DFT results

* N2 O3 Zr3 in Cmcm, orthorhombic: DFT-HSE06 volume of the unit cell 454.1 Å³, number of atoms in the cell 32